Simulation summary

intermetallic MnCo3Ga2 (space group Cmmm) | r2SCAN | resistivity times mean free path along worst axis 68.4 ×10⁻¹⁶ Ω m²
yttrium chromium carbide (Y2CrC2) (space group C2/m) | r2SCAN | resistivity times mean free path along worst axis 56.2 ×10⁻¹⁶ Ω m²
intermetallic Sc3Ag2Al (space group P4/mmm) | r2SCAN | resistivity times mean free path along worst axis 25.5 ×10⁻¹⁶ Ω m²
Ba2Ag7In12 (space group P-6) | r2SCAN | resistivity times mean free path along worst axis 27.9 ×10⁻¹⁶ Ω m²